r2SCAN+rVV10 predicts that AlPSe$_{4}$ (space group I222, orthorhombic) (300 K) has a median free path ℓ of the phonons that carry heat of 17 nm, a median group velocity v$_{g}$ of the heat carriers of 3.2 km s⁻¹ and a τ$_{median}$ of heat-conducting phonons of 5.2 ps. r2SCAN+U gives CsCr(CO$_{3}$)$_{2}$ (space group R$\bar{3}$, rhombohedral) (600 K) a median free path ℓ of the phonons that carry heat of 5.3 nm, a median group velocity v$_{g}$ of the heat carriers of 2.8 km s⁻¹ and a τ$_{median}$ of heat-conducting phonons of 2.4 ps. DFT-r2SCAN gives KScO$_{2}$ (space group R$\bar{3}$m, rhombohedral) (600 K) a median free path ℓ of the phonons that carry heat of 6.4 nm, a median group velocity v$_{g}$ of the heat carriers of 4.0 km s⁻¹ and a τ$_{median}$ of heat-conducting phonons of 1.8 ps. r2SCAN+rVV10 gives ordered Hg$_{0.25}$Cd$_{0.75}$Te (space group I$\bar{4}$2m, tetragonal) (300 K) a median free path ℓ of the phonons that carry heat of 40 nm, a median group velocity v$_{g}$ of the heat carriers of 1.6 km s⁻¹ and a τ$_{median}$ of heat-conducting phonons of 26 ps. r2SCAN+rVV10 gives 1T-platinum(IV) sulfide (600 K) a median free path ℓ of the phonons that carry heat of 89 nm, a median group velocity v$_{g}$ of the heat carriers of 3.1 km s⁻¹ and a τ$_{median}$ of heat-conducting phonons of 21 ps. r2SCAN+rVV10 gives Cs$_{3}$BAs$_{2}$ (space group C2/c, monoclinic) (300 K) a median free path ℓ of the phonons that carry heat of 11 nm, a median group velocity v$_{g}$ of the heat carriers of 1.3 km s⁻¹ and a τ$_{median}$ of heat-conducting phonons of 7.6 ps. DFT-r2SCAN predicts that Sr$_{2}$Al$_{2}$SiO$_{7}$ (space group P2$_{1}$, monoclinic) (300 K) has a median free path ℓ of the phonons that carry heat of 53 nm, a median group velocity v$_{g}$ of the heat carriers of 3.4 km s⁻¹ and a τ$_{median}$ of heat-conducting phonons of 16 ps. r2SCAN+U predicts that Li$_{2}$BaMnV$_{2}$O$_{8}$ (space group P$\bar{3}$, trigonal) (300 K) has a median free path ℓ of the phonons that carry heat of 22 nm, a median group velocity v$_{g}$ of the heat carriers of 2.9 km s⁻¹ and a τ$_{median}$ of heat-conducting phonons of 7.3 ps. r2SCAN+rVV10 gives ordered GeSe$_{0.875}$S$_{0.125}$ (space group P$\bar{1}$, triclinic) (300 K) a median free path ℓ of the phonons that carry heat of 35 nm, a median group velocity v$_{g}$ of the heat carriers of 1.7 km s⁻¹ and a τ$_{median}$ of heat-conducting phonons of 19 ps. r2SCAN+U gives olivine MgNiSiO$_{4}$ (300 K) a median free path ℓ of the phonons that carry heat of 42 nm, a median group velocity v$_{g}$ of the heat carriers of 4.2 km s⁻¹ and a τ$_{median}$ of heat-conducting phonons of 9.1 ps. DFT-r2SCAN predicts that Ba2Ca(BO3)2 (space group C2/m) (at 600 K) has a median free path ℓ of the phonons that carry heat of 5.8 nm, a median group velocity v$_{g}$ of the heat carriers of 2.5 km s⁻¹ and a τ$_{median}$ of heat-conducting phonons of 2.1 ps. DFT-r2SCAN gives bcc tantalum metal (300 K) a median free path ℓ of the phonons that carry heat of 100 nm, a median group velocity v$_{g}$ of the heat carriers of 2.0 km s⁻¹ and a τ$_{median}$ of heat-conducting phonons of 26 ps. r2SCAN+U predicts that lithium nickel phosphate (LiNiPO$_{4}$) (space group Cmcm, orthorhombic) (600 K) has a median free path ℓ of the phonons that carry heat of 11 nm, a median group velocity v$_{g}$ of the heat carriers of 3.9 km s⁻¹ and a τ$_{median}$ of heat-conducting phonons of 2.8 ps. DFT-r2SCAN predicts that SrCaF4 (space group R-3m) (at 300 K) has a median free path ℓ of the phonons that carry heat of 16 nm, a median group velocity v$_{g}$ of the heat carriers of 3.0 km s⁻¹ and a τ$_{median}$ of heat-conducting phonons of 4.7 ps. DFT-r2SCAN gives calcium ruthenium trioxide (CaRuO$_{3}$) (space group Cmcm, orthorhombic) (600 K) a median free path ℓ of the phonons that carry heat of 10 nm, a median group velocity v$_{g}$ of the heat carriers of 3.6 km s⁻¹ and a τ$_{median}$ of heat-conducting phonons of 2.7 ps. DFT-r2SCAN gives Ba$_{6}$Re$_{2}$ON$_{6}$ (space group R$\bar{3}$, rhombohedral) (300 K) a median free path ℓ of the phonons that carry heat of 23 nm, a median group velocity v$_{g}$ of the heat carriers of 1.9 km s⁻¹ and a τ$_{median}$ of heat-conducting phonons of 10 ps. DFT-r2SCAN gives Gd$_{2}$HfO$_{5}$ (space group C2/c, monoclinic) (300 K) a median free path ℓ of the phonons that carry heat of 4.9 nm, a median group velocity v$_{g}$ of the heat carriers of 1.8 km s⁻¹ and a τ$_{median}$ of heat-conducting phonons of 2.7 ps. r2SCAN+rVV10 gives MnGaAlSe$_{4}$ (space group I$\bar{4}$, tetragonal) (600 K) a median free path ℓ of the phonons that carry heat of 39 nm, a median group velocity v$_{g}$ of the heat carriers of 2.1 km s⁻¹ and a τ$_{median}$ of heat-conducting phonons of 16 ps. DFT-r2SCAN predicts that BaBe$_{2}$(BO$_{3}$)$_{2}$ (space group Fddd, orthorhombic) (600 K) has a median free path ℓ of the phonons that carry heat of 2.5 nm, a median group velocity v$_{g}$ of the heat carriers of 2.8 km s⁻¹ and a τ$_{median}$ of heat-conducting phonons of 1.2 ps. r2SCAN+rVV10 gives SrAl2Te2Se2 (space group Cccm) (at 300 K) a median free path ℓ of the phonons that carry heat of 9.9 nm, a median group velocity v$_{g}$ of the heat carriers of 1.8 km s⁻¹ and a τ$_{median}$ of heat-conducting phonons of 5.7 ps. DFT-r2SCAN predicts that LaGaIrO$_{6}$ (space group P$\bar{3}$1c, trigonal) (600 K) has a median free path ℓ of the phonons that carry heat of 6.6 nm, a median group velocity v$_{g}$ of the heat carriers of 2.6 km s⁻¹ and a τ$_{median}$ of heat-conducting phonons of 2.7 ps. DFT-r2SCAN predicts that SrCd2P2 (space group P-3m1) (at 300 K) has a median free path ℓ of the phonons that carry heat of 49 nm, a median group velocity v$_{g}$ of the heat carriers of 2.3 km s⁻¹ and a τ$_{median}$ of heat-conducting phonons of 19 ps. r2SCAN+rVV10 gives CaSn2O3 (space group Pnma) (at 300 K) a median free path ℓ of the phonons that carry heat of 66 nm, a median group velocity v$_{g}$ of the heat carriers of 2.0 km s⁻¹ and a τ$_{median}$ of heat-conducting phonons of 30 ps. DFT-r2SCAN predicts that BOYS (Sr$_{3}$Y(BO$_{3}$)$_{3}$) (space group R$\bar{3}$, rhombohedral) (300 K) has a median free path ℓ of the phonons that carry heat of 9.8 nm, a median group velocity v$_{g}$ of the heat carriers of 2.6 km s⁻¹ and a τ$_{median}$ of heat-conducting phonons of 2.9 ps.